Pb4As in I4/mmm by GGA-PBE => unit cell volume 298.4 Å³, number of atoms in the cell 10
Ga$_{7}$SbSi$_{8}$O$_{28}$ in P1 by r2SCAN meta-GGA => unit-cell volume (44 atoms) 495.0 Å³, volume per atom 11.25 Å³
HgTlTe in Pnma by PET-MAD-S 1.6 (machine-learned potential) (remark: doubtful: it relaxed to a cell whose proportions differ from the given one's by over 8%) => unit cell volume (12 atoms) 374.7 Å³
ZrV$_{4}$N$_{5}$ in I4/mmm by PET-OMat-S (machine-learned potential) => volume of the unit cell 192.7 Å³, number of atoms in the cell 20
CdZn$_{2}$S$_{2}$Se in R3m by Stillinger-Weber (force field) => unit cell volume (hexagonal axes, 18 atoms) 400.3 Å³
AlB2-type LuB2 in P6/mmm by SCAN => unit cell volume (Z = 1) 33.12 Å³, volume per atom 11.04 Å³
Hf2TaNbS4Se4 in C2/m by rVV10 => cell volume 544.8 Å³, number of formula units Z 2, volume per atom 22.70 Å³
GeSi$_{5}$ in C2/m by GFN1-xTB (tight binding) => unit cell volume 537.8 Å³, number of atoms in the cell 24
Sn$_{4}$HgSe$_{5}$ in I4/mmm by PET-OMat-S (machine-learned potential) => unit cell volume 544.7 Å³, number of formula units Z 2
Ti$_{2}$Pt$_{2}$Ni$_{2}$InAl in P-4m2 by r2SCAN meta-GGA => volume of the conventional unit cell (8 atoms) 117.3 Å³, volume per atom 14.66 Å³
In$_{3}$BO$_{6}$ in Pnma by r2SCAN meta-GGA => conventional cell volume (40 atoms) 465.6 Å³
AgSbF$_{6}$ in R-3 by r2SCAN meta-GGA (remark: doubtful: it relaxed to a cell whose proportions differ from the given one's by over 8%) => cell volume V (hexagonal axes) 379.2 Å³, number of atoms in the cell 24
Cd$_{4}$Zn$_{2}$S$_{3}$Se$_{3}$ in P3m1 by r2SCAN meta-GGA => cell volume (12 atoms) 301.7 Å³
InGaAu$_{2}$S$_{6}$ in P1 by GGA-PBE => conventional cell volume 236.1 Å³, number of atoms in the cell 10
LaNiZn$_{4}$ in P-6m2 by r2SCAN meta-GGA => cell volume 101.6 Å³, number of formula units Z 1
PbTi$_{2}$SnS$_{6}$ in P4/mmm by GGA-PBE => cell volume V (10 atoms) 215.5 Å³
Suzuki-type Li6MgCl8 in Fm-3m by GGA-PBEsol => unit cell volume (Z = 4) 1052 Å³
InGeSb$_{2}$ in R-3m by HISS => unit-cell volume (hexagonal axes) 307.1 Å³, number of formula units Z 3
Cu$_{2}$GeSe$_{3}$ in Cmc2$_{1}$ by r2SCAN meta-GGA => unit cell volume (24 atoms) 517.4 Å³
Y$_{2}$LiSi$_{2}$ in P4/mbm by PET-OMAD-S (machine-learned potential) => conventional cell volume 207.8 Å³, number of formula units Z 2
MgTeO3 in P63mc by GGA-PBE => conventional cell volume 153.7 Å³, number of atoms in the cell 10
Sr$_{6}$LiMgIn$_{4}$ in C2/m by PET-OMAD-S (machine-learned potential) => volume of the conventional unit cell 787.7 Å³, number of atoms in the cell 24
2H-WS2 in P63/mmc by rev-vdW-DF2 => unit cell volume (Z = 2) 107.9 Å³, volume per atom 17.98 Å³
stannite Cu2CdSnS4 in I-42m by r2SCAN meta-GGA => conventional cell volume 339.0 Å³, number of atoms in the cell 16, volume per atom 21.19 Å³
Cu$_{2}$SSe in P3m1 by MACE-MPA-0 (machine-learned potential) => volume of the unit cell 78.36 Å³, number of formula units Z 1
In2GaAlS6 in C2/c by HSE06 hybrid DFT => unit-cell volume 937.7 Å³, number of formula units Z 4
Fr$_{5}$Br$_{2}$I$_{3}$ in C2/m by PET-MAD-S 1.6+D3(BJ) (machine-learned potential) => cell volume V 1101 Å³, number of formula units Z 2
Mn4PCl5 in I41/amd by r2SCAN+U => unit cell volume 855.2 Å³, number of formula units Z 4
Se in Pbam by DFT-LDA => unit-cell volume (4 atoms) 85.97 Å³
ScHf2N in C2/m by r2SCAN meta-GGA => cell volume V 1086 Å³, number of atoms in the cell 64
SbNbSe4 in P-6m2 by PBE+D3(BJ) => unit cell volume 138.7 Å³, number of formula units Z 1
WZ AlAs by GAM => cell volume 95.93 Å³, number of formula units Z 2